Simulation summary

According to HSE, monoclinic MgGeIn₂Ga₂O₈ in Cm, no. 8 has a unit cell volume (Z = 2) of 331.2 Å³ and a volume per atom of 11.83 Å³.
At the vdW-DF-C09 level, Au2ZnGeTe2Se2 in P1 shows a unit cell volume (Z = 1) of 204.1 Å³ and a volume per atom of 25.52 Å³.
At the GGA-PBEsol level, SrCu3O4 in Pm-3n shows a unit cell volume of 180.2 Å³ and a number of atoms in the cell of 16.
According to SevenNet-0 (machine-learned potential), monoclinic BaSrCaTaO₆ in Cm, no. 8 has a unit cell volume of 306.8 Å³ and a number of formula units Z of 2.
At the r²SCAN level, cubic strontium titanium oxide in Pm3̄m, no. 221 shows a unit cell volume of 59.93 Å³ and a number of atoms in the cell of 5.
At the r²SCAN+rVV10 level, monoclinic Hg₂InSe in C2/m, no. 12 shows a unit cell volume of 455.4 Å³, a number of formula units Z of 4 and a volume per atom of 28.46 Å³.
At the r²SCAN level, monoclinic barium metaborate (BaB₂O₄) in P2₁/c, no. 14 shows a unit cell volume of 337.4 Å³, a number of atoms in the cell of 28 and a volume per atom of 12.05 Å³.
According to GGA-PBEsol, hexagonal tantalum heminitride in P3̄1m, no. 162 has a unit cell volume (Z = 3) of 117.9 Å³.
At the GGA-PBEsol level, tetragonal GeScBiTe₄ in I4̄m2, no. 119 shows a unit cell volume of 428.7 Å³, a number of formula units Z of 2 and a volume per atom of 30.62 Å³.
At the r²SCAN+rVV10 level, ilmenite-type zinc metagermanate shows a unit cell volume (hexagonal axes, Z = 6) of 294.6 Å³.
At the HSE12s level, ZrNb2N in P4/nmm shows a unit cell volume (8 atoms) of 121.5 Å³.
According to r²SCAN, hexagonal ZrMnP in P6̄2m, no. 189 has a unit cell volume (Z = 3) of 137.6 Å³.